formula & space group & system & method & theoretical band gap [eV] \\
\hline
Y4PtAg3 & Im-3m & - & DFT (r2SCAN) & 0.00 \\
monoclinic TaWIr10 & C2/m & - & r2SCAN-L & 0.00 \\
cubic Rb2LiTlF6 & Fm-3m & - & hybrid DFT (HSE06) & 5.50 \\
monoclinic Li4AlSbO6 & C2 & - & DFT (r2SCAN) & 4.93 \\
orthorhombic Ca2In5Bi & Pbam & - & DFT (r2SCAN) & 0.00 \\
tetragonal AgCuMgSnTe4 & I-4 & - & r2SCAN+D3(BJ)-ATM & 0.38 \\
WMoO6 & Amm2 & - & hybrid DFT (HSE06) & 2.74 \\
trigonal Hg3Zn3SeTe5 & P3m1 & at 1.5 GPa & DFT (r2SCAN) & 0.00 \\
monoclinic InB3O6 & C2 & - & hybrid DFT (HSE06) & 5.27 \\
monoclinic ordered AgIn0.5Ga0.5O2 & C2/m & - & r2SCANh & 1.63 \\
rhombohedral Na3Rh3PuS8 & R-3m & - & hybrid DFT (HSE06) & 1.69 \\
laitakarite (Bi4Se3) & R-3m & under biaxial strain of +2% in the (0001) plane & r2SCAN+D3(BJ) & 0.00 \\